DFT results

DFT-r2SCAN predicts that YMg3P3 (P6_3/mmc) has an electron mass m* in the basal (ab) plane of 0.37 mₑ and a me* along c of 1.9 mₑ.
r2SCAN+U shifted to the HSE06 gap gives LaCeF6 (Amm2) a threshold energy for direct absorption of 1 per micrometer of 7.38 eV, a computed E_onset − Eg of 2.61 eV, a threshold energy for direct absorption of 10 per micrometer of 9.72 eV, a 589 nm absorption coefficient due to k-conserving transitions of 0.00 per μm and an ideal solar cell efficiency η (thickness L = 0.5 μm, direct absorption) of 0.0 %.
SCAN+rVV10 predicts that ottemannite Sn2S3 (Pnma) has a computed Eg of 0.81 eV. When it is measured, the band gap is 1.1 eV.
DFT-r2SCAN gives Na2ScNpS4 (P2/m) a mh* along b of 0.25 mₑ and a hole band mass in a direction inclined at 7° to [100] of 15 mₑ.
DFT-r2SCAN predicts that Zr3TaPd12 (P4/mmm) has a total magnetic moment per atom of 0.04 μB per atom.
DFT-r2SCAN predicts that LaRh6Ge4 (P-6m2) has a n(La 5d) per atom summed over filled states of 2.1, a mean energy of the filled lanthanum 5d states measured from the Fermi level of -3.00 eV, a n(La 4f) per atom summed over filled states of 0.2, a mean energy of the filled lanthanum 4f states measured from the Fermi level of -1.91 eV, a n(Rh 4d) per atom summed over filled states of 8.4 and a mean energy of the filled rhodium 4d states measured from the Fermi level of -2.63 eV.
DFT (LDA) predicts that CsKTe (R-3m) has a CBM effective mass of 0.31 mₑ.
DFT-r2SCAN predicts that YZrRu4 (F-43m) has a principal component of the electric field gradient at the yttrium site of 0.00 ×10²¹ V/m², a principal component of the electric field gradient at the zirconium site of 0.00 ×10²¹ V/m², a principal component of the electric field gradient at the ruthenium site of -2.91 ×10²¹ V/m², an EFG asymmetry parameter η at the Ru site of 0.00, a modulus of the ruthenium nuclear quadrupole coupling e²Qq/h of 32.4 MHz and a highest Ru NQR frequency of 9.71 MHz.